Calculated properties

Compound & Symmetry & Functional & Result \\
\hline
LiV$_2$I$_6$ & C2 & r²SCAN+U+rVV10 & shortest V–I distance 2.79 angstrom; shortest Li–I distance 2.92 angstrom \\
Cr$_3$CoP$_4$ & Pm & DFT (r2SCAN) & shortest Cr–P distance 2.31 angstrom; shortest Co–P distance 2.32 angstrom \\
HfNi$_{15}$Zn$_4$ & P4/mmm & DFT (r2SCAN) & nearest-neighbour Ni–Ni distance 2.48 angstrom; shortest Ni–Zn distance 2.48 angstrom; shortest Hf–Ni distance 2.54 angstrom \\
Cs2Pt(CN)4Br2 & C2/c & DFT (r2SCAN) & shortest C–N distance 1.16 angstrom; shortest Pt–C distance 2.00 angstrom; shortest Pt–Br distance 2.51 angstrom; shortest Cs–N distance 3.15 angstrom \\
Ca$_3$Cu$_4$Ga$_2$ & C2/m & DFT (r2SCAN) & shortest Cu–Ga distance 2.49 angstrom; shortest Ca–Cu distance 2.91 angstrom \\
Na$_4$Sc$_3$VSe$_8$ & R$\bar{3}$m & DFT (r2SCAN) & shortest V–Se distance 2.64 angstrom; shortest Sc–Se distance 2.71 angstrom; shortest Na–Se distance 2.95 angstrom \\
Cs$_2$RbScF$_6$ & I4/m & DFT (r2SCAN) & shortest Sc–F distance 2.02 angstrom; shortest Rb–F distance 2.69 angstrom; shortest Cs–F distance 3.11 angstrom \\
Ba$_2$PdAg & Fm$\bar{3}$m & DFT (r2SCAN) & shortest Ba–Ag distance 3.43 angstrom; shortest Ba–Pd distance 3.43 angstrom \\
Cs$_2$HoNp$_3$O$_{12}$ & R$\bar{3}$m & DFT (r2SCAN) & shortest Np–O distance 1.92 angstrom; shortest Ho–O distance 2.23 angstrom; shortest Cs–O distance 3.40 angstrom \\
Mg$_4$Zn$_3$Sb$_2$O$_{12}$ & C2/c & DFT (r2SCAN) & shortest Zn–O distance 1.89 angstrom; shortest Sb–O distance 1.96 angstrom; shortest Mg–O distance 1.98 angstrom \\
Cu$_4$AuAl & C2/m & DFT (r2SCAN) & shortest Cu–Al distance 2.57 angstrom; nearest-neighbour Cu–Cu distance 2.59 angstrom; shortest Au–Al distance 2.62 angstrom \\
Ba$_8$CuGa$_2$ & C2/m & DFT (r2SCAN) & shortest Ba–Ga distance 3.39 angstrom; shortest Ba–Cu distance 3.46 angstrom \\
Zr$_4$GaSb & P4/mcc & DFT (r2SCAN) & nearest-neighbour Ga–Ga distance 2.82 angstrom; nearest-neighbour Sb–Sb distance 2.82 angstrom; shortest Zr–Ga distance 2.87 angstrom \\
SbP2 & C2/m & r²SCAN+rVV10 & nearest-neighbour P–P distance 2.21 angstrom; shortest Sb–P distance 2.62 angstrom \\
W3MnIr4 & I4/mmm & DFT (r2SCAN) & shortest Mn–Ir distance 2.71 angstrom; shortest W–Ir distance 2.71 angstrom \\
C$_{10}$H$_{10}$Cl$_4$MnN$_2$ & C2/c & r²SCAN+rVV10 & shortest N–H distance 1.03 angstrom; shortest H–C distance 1.08 angstrom; nearest-neighbour C–C distance 1.38 angstrom; shortest H–Cl distance 2.38 angstrom; shortest Mn–Cl distance 2.48 angstrom \\